{"compound": "Y6SnP2Te3", "space_group": "C2/m", "method": "r²SCAN+rVV10", "imaginary part of the interband dielectric function at 3 eV": 7.7, "imaginary part of the interband dielectric function at 5 eV": 9.5}
{"compound": "Y4Al2O9", "space_group": "P21/c", "system": "(011) surface, ending in half a plane of O over half a plane of O and Al, from the bulk band edges", "method": "r2SCAN", "valence band maximum below the vacuum level [eV]": 6.55}
{"compound": "anti-CdI2-type Ag₂F (101̄0)", "system": "Ag termination above F", "method": "r2SCAN", "direction-averaged surface stress (tensile positive) [N/m]": 0.4}
{"compound": "HfPd₁₄In", "space_group": "P4/mmm", "method": "r2SCAN", "imaginary part of the interband dielectric function at 3 eV": 13, "imaginary part of the interband dielectric function at 5 eV": 6.0}
{"compound": "Nb₅Te₄/InP(110) Schottky contact", "method": "r²SCAN with HSE06 band edges", "remark": "this method failed its lab check", "Schottky barrier to the conduction band [eV]": 0.66, "Schottky barrier to the valence band [eV]": 0.68}
{"compound": "DyPdAs", "space_group": "Pnma", "method": "r2SCAN", "11 component of the elastic stiffness tensor in Voigt notation [GPa]": 166, "12 component of the elastic stiffness tensor in Voigt notation [GPa]": 81.0, "13 component of the elastic stiffness tensor in Voigt notation [GPa]": 68.0, "22 component of the elastic stiffness tensor in Voigt notation [GPa]": 195, "23 component of the elastic stiffness tensor in Voigt notation [GPa]": 101, "33 component of the elastic stiffness tensor in Voigt notation [GPa]": 205}
{"compound": "Ca₄NF₅", "space_group": "Immm", "system": "holes", "method": "r²SCAN + spin-orbit coupling", "thermoelectric power at 300 K and a carrier density of 1e+18 cm⁻³ [μV/K]": 727, "thermoelectric power at 300 K and a carrier density of 1e+19 cm⁻³ [μV/K]": 529, "thermoelectric power at 300 K and a carrier density of 1e+20 cm⁻³ [μV/K]": 334, "thermoelectric power at 300 K and a carrier density of 1e+21 cm⁻³ [μV/K]": 160}
{"compound": "trigonal Si₃N₄(101̄0) grown on orthorhombic CaBr₂(010)", "method": "r²SCAN+rVV10", "interfacial work of separation [J/m2]": 1.24, "shortest distance across the interface [Å]": 2.19, "interface dipole Δ [eV]": -0.17}
{"compound": "La₂RuZnC", "space_group": "P4/mmm", "method": "r2SCAN", "Re(ε) at 633 nm": -5.3, "ε_2 at 633 nm": 17}
{"compound": "Cu₂InGaTe₄", "space_group": "I4̄", "method": "HSE06 + spin-orbit coupling", "Seebeck coefficient at zero doping and T = 600 K [μV/K]": -460, "Seebeck coefficient at zero doping and T = 900 K [μV/K]": -248}
{"compound": "SrTa₂O₆", "space_group": "C2/m", "method": "HSE06", "remark": "doubtful: it includes the strain energy of another functional's geometry", "heat of formation [eV atom⁻¹]": -3.09}
{"compound": "MgGa2SiAs4", "space_group": "I-42m", "method": "r²SCAN + spin-orbit coupling", "spin-orbit split-off energy [eV]": 0.30, "spin-splitting energy ΔE (VB) [meV]": 1, "valence-band linear Rashba/Dresselhaus spin-splitting coefficient [eV Å]": 0.12, "magnitude of the conduction-band spin splitting [meV]": 0.00}
{"compound": "TiBrI2", "space_group": "Ama2", "system": "+2% uniaxial strain along [010]", "method": "vdW-DF-cx", "remark": "doubtful: the k-mesh, or the interpolation on it, may be too coarse", "near-Fermi-level density of states (DOS, window half-width ≈ 0.2 eV) [states/eV per atom]": 1.195, "electron spin polarization in an energy window around E_F [%]": 83.65, "largest local spin magnetic moment μ_spin [Bohr magnetons]": 0.453}
{"compound": "GaGeTe", "space_group": "R3̄m", "method": "HSE06 + spin-orbit coupling", "intrinsic a-axis thermopower at 600 K [μV/K]": -472, "intrinsic a-axis thermopower at 900 K [μV/K]": -372, "undoped c-axis Seebeck coefficient at 600 K [μV/K]": 277, "undoped c-axis Seebeck coefficient at 900 K [μV/K]": 178}
{"compound": "MoAl", "space_group": "P4/nmm", "method": "r2SCAN", "Mo–Mo nearest-neighbor distance [Å]": 2.65, "Al–Al nearest-neighbor distance [Å]": 2.72}
{"compound": "C₁₂H₆S₆", "space_group": "C2/c", "method": "r²SCAN+D3(BJ)-ATM+SOC", "electron effective mass m* [m₀]": 2.13}